First-principles data

Formula & Case & Theory & Remark & Result \\
\hline
NaTaO3 (001)–CuZn (110) interface & - & r2SCAN+rVV10 with HSE06 band edges & - & electron barrier 0.203 eV \\
LaGaO3 (120)–Au (001) interface & - & r2SCAN+rVV10 with HSE06 band edges & - & electron barrier 2.95 eV \\
Se in place of Si at the interface of Sc3Si5(11-20) on Si(001) & 1.12×10¹⁴ per cm² & hybrid DFT (HSE06) & an idealized interface; the same calculation in r2SCAN failed its lab check & electron barrier 0.19 eV; hole barrier 0.96 eV \\
MoC (11-20) [P-6m2]/AlF3 (10-11) [R-3c] interface & - & r2SCAN+rVV10 with HSE06 band edges & this method failed a lab check: a barrier's change between two metals on one substrate & electron barrier 3.31 eV; hole barrier 7.44 eV \\
TaB2 (10-11) [P6/mmm]/NdRhO3 (100) [Pnma] interface & - & r2SCAN+rVV10 with HSE06 band edges & this method failed a lab check: a barrier's change between two metals on one substrate; 4f levels left out & electron barrier 1.03 eV; hole barrier 1.24 eV \\
monolayer h-BN on Ag(111) & - & r2SCAN+rVV10 with HSE06 band edges & - & electron barrier 2.672 eV; hole barrier 2.949 eV \\
monolayer MoS2 on Mo(111) & - & r2SCAN+rVV10 with HSE06 band edges & this method failed a lab check: a barrier's change between two contacts, against spectra & electron barrier 0.762 eV; hole barrier 1.316 eV \\
PdH on SiGe(110) & - & r2SCAN with HSE06 band edges & this method failed its lab check & electron barrier 0.73 eV \\